First-principles data

In experiments on RhAs2 (P21/c), the optical gap is 1.15 eV (powder, 298 K, diffuse reflectance). evGW0@r2SCAN gives monoclinic rhodium diarsenide [No. 14] a calculated smallest direct gap of 1.006 eV.
HSE06 + SOC gives holes in Cs2LiY(BH4)6 [Fm-3] a highest power factor over relaxation time (300 K) of 18 ×10¹⁰ W/(m K² s), a highest power factor over relaxation time (600 K) of 38 ×10¹⁰ W/(m K² s) and a highest power factor over relaxation time (900 K) of 50 ×10¹⁰ W/(m K² s).